Computed values

r2SCAN+U run on NpCrNa2O6 in P2_1/c, monoclinic finished: electrons per atom (filled shells, Cr 3d) = 4.0, band centre from the valence band top (filled shells, Cr 3d) = -2.54 eV, electrons per atom (filled shells, Np 6d) = 1.8, band centre from the valence band top (filled shells, Np 6d) = -4.33 eV, electrons per atom (filled shells, Np 5f) = 3.5, band centre from the valence band top (filled shells, Np 5f) = -3.03 eV